DFT results

We ran HSE06 on holes trapped by the film itself in glassy germanium-oxygen (33.3 at.% Ge and 66.7 at.% O) (average over sites) (remark: this method missed its lab check; a learned potential made the glass) and found that its vertical trap level above the valence band edge for q = +1 → 0 is 2.44 eV and its unrelaxed charge transition level, energy below E_CBM, +1 → 0 in the +1 geometry is 2.78 eV.

We ran HSE06 on Mo on Si's site in amorphous Si4O5N2 (mean over sites) (remark: this method missed its lab check in oxides; a learned potential made the glass; HSE06 spreads holes too much in silica; only 3 of 6 sites gave a value; often inside a band) and found that its vertical trap level above the valence band edge for q = +1 → +2 is -1.11 eV and its unrelaxed charge transition level, energy below E_CBM, +1 → +2 in the +1 geometry is 6.55 eV.

When interstitial Au in amorphous Si3N4 (mean over sites) is calculated with HSE06 (remark: this method missed its lab check in oxides; a learned potential made the glass; only 1 of 6 sites gave a value), the vertical trap level above the valence band edge for q = +2 → +3 is -0.79 eV, the unrelaxed charge transition level, energy below E_CBM, +2 → +3 in the +2 geometry is 5.27 eV, the vertical trap level above the valence band edge for q = +1 → +2 is -0.58 eV, the unrelaxed charge transition level, energy below E_CBM, +1 → +2 in the +1 geometry is 4.69 eV, the vertical trap level above the valence band edge for q = +1 → 0 is 3.18 eV and the unrelaxed charge transition level, energy below E_CBM, +1 → 0 in the +1 geometry is 0.96 eV.

We ran HSE06 on holes trapped by the film itself in glassy hafnium-oxygen (33.3 at.% Hf and 66.7 at.% O) (average over sites) (remark: this method missed its lab check; a learned potential made the glass; only 2 of 6 sites gave a value) and found that its vertical trap level above the valence band edge for q = +2 → +1 is 5.44 eV and its unrelaxed charge transition level, energy below E_CBM, +2 → +1 in the +2 geometry is 0.29 eV.

We ran HSE06 on the point defect Si_{Ga} in glassy gallium-oxygen (40 at.% Ga and 60 at.% O) (average over sites) (remark: this method missed its lab check; a learned potential made the glass; only 2 of 6 sites gave a value) and found that its vertical trap level above the valence band edge for q = -1 → 0 is 1.44 eV and its unrelaxed charge transition level, energy below E_CBM, -1 → 0 in the -1 geometry is 2.33 eV.

When interstitial F in amorphous Sc2O3 (mean over sites) is calculated with HSE06 (remark: this method missed its lab check; a learned potential made the glass), the vertical trap level above the valence band edge for q = 0 → -1 is 2.79 eV and the unrelaxed charge transition level, energy below E_CBM, 0 → -1 in the 0 geometry is 2.69 eV.

When holes trapped by the film itself in glassy yttrium-oxygen (40 at.% Y and 60 at.% O) (average over sites) is calculated with HSE06 (remark: this method missed its lab check; a learned potential made the glass), the vertical trap level above the valence band edge for q = +1 → 0 is 2.74 eV and the unrelaxed charge transition level, energy below E_CBM, +1 → 0 in the +1 geometry is 2.46 eV.

We ran HSE06 on the point defect Cr_{Al} in glassy aluminum-silicon-oxygen (25 at.% Al, 12.5 at.% Si and 62.5 at.% O) (average over sites) (remark: this method missed its lab check; a learned potential made the glass; HSE06 spreads holes too much in silica) and found that its vertical trap level above the valence band edge for q = +2 → +1 is 1.84 eV, its unrelaxed charge transition level, energy below E_CBM, +2 → +1 in the +2 geometry is 3.89 eV, its vertical trap level above the valence band edge for q = +1 → 0 is 3.56 eV, its unrelaxed charge transition level, energy below E_CBM, +1 → 0 in the +1 geometry is 2.18 eV, its vertical trap level above the valence band edge for q = 0 → -1 is 5.61 eV and its unrelaxed charge transition level, energy below E_CBM, 0 → -1 in the 0 geometry is 0.13 eV.

When Co on Si's site in amorphous HfSiO4 (mean over sites) is calculated with HSE06 (remark: this method missed its lab check; a learned potential made the glass; only 1 of 6 sites gave a value), the vertical trap level above the valence band edge for q = 0 → +1 is -0.41 eV and the unrelaxed charge transition level, energy below E_CBM, 0 → +1 in the 0 geometry is 6.33 eV.

We ran HSE06 on the point defect Rh_{Zr} in glassy zirconium-oxygen (33.3 at.% Zr and 66.7 at.% O) (average over sites) (remark: this method missed its lab check; a learned potential made the glass) and found that its vertical trap level above the valence band edge for q = -3 → -2 is 2.71 eV and its unrelaxed charge transition level, energy below E_CBM, -3 → -2 in the -3 geometry is 2.50 eV.

When the point defect Cl_{i} in glassy tantalum-oxygen (28.6 at.% Ta and 71.4 at.% O) (average over sites) is calculated with HSE06 (remark: this method missed its lab check; a learned potential made the glass), the vertical trap level above the valence band edge for q = 0 → -1 is 3.49 eV, the unrelaxed charge transition level, energy below E_CBM, 0 → -1 in the 0 geometry is 1.39 eV, the vertical trap level above the valence band edge for q = -1 → 0 is 0.25 eV and the unrelaxed charge transition level, energy below E_CBM, -1 → 0 in the -1 geometry is 4.63 eV.

When the point defect P_{O} in glassy aluminum-oxygen (40 at.% Al and 60 at.% O) (average over sites) is calculated with HSE06 (remark: this method missed its lab check; a learned potential made the glass), the vertical trap level above the valence band edge for q = 0 → +1 is 0.65 eV, the unrelaxed charge transition level, energy below E_CBM, 0 → +1 in the 0 geometry is 4.82 eV, the vertical trap level above the valence band edge for q = 0 → -1 is 4.54 eV, the unrelaxed charge transition level, energy below E_CBM, 0 → -1 in the 0 geometry is 0.92 eV, the vertical trap level above the valence band edge for q = -1 → 0 is 1.73 eV and the unrelaxed charge transition level, energy below E_CBM, -1 → 0 in the -1 geometry is 3.73 eV.

When the point defect Se_{O} in glassy aluminum-hafnium-oxygen (25 at.% Al, 12.5 at.% Hf and 62.5 at.% O) (average over sites) is calculated with HSE06 (remark: this method missed its lab check; a learned potential made the glass), the vertical trap level above the valence band edge for q = +2 → +1 is 4.86 eV, the unrelaxed charge transition level, energy below E_CBM, +2 → +1 in the +2 geometry is 0.91 eV, the vertical trap level above the valence band edge for q = +1 → +2 is 0.29 eV, the unrelaxed charge transition level, energy below E_CBM, +1 → +2 in the +1 geometry is 5.44 eV, the vertical trap level above the valence band edge for q = +1 → 0 is 3.61 eV and the unrelaxed charge transition level, energy below E_CBM, +1 → 0 in the +1 geometry is 2.12 eV.

When the point defect Fe_{La} in glassy lanthanum-oxygen (40 at.% La and 60 at.% O) (average over sites) is calculated with HSE06 (remark: this method missed its lab check; a learned potential made the glass), the vertical trap level above the valence band edge for q = +1 → 0 is 2.55 eV, the unrelaxed charge transition level, energy below E_CBM, +1 → 0 in the +1 geometry is 2.22 eV, the vertical trap level above the valence band edge for q = 0 → -1 is 4.32 eV, the unrelaxed charge transition level, energy below E_CBM, 0 → -1 in the 0 geometry is 0.46 eV, the vertical trap level above the valence band edge for q = -1 → 0 is 1.27 eV and the unrelaxed charge transition level, energy below E_CBM, -1 → 0 in the -1 geometry is 3.51 eV.

We ran HSE06 on Nb on Al's site in amorphous MgAl2O4 (mean over sites) (remark: this method missed its lab check; a learned potential made the glass; often inside a band) and found that its vertical trap level above the valence band edge for q = +1 → 0 is 5.47 eV and its unrelaxed charge transition level, energy below E_CBM, +1 → 0 in the +1 geometry is -0.26 eV.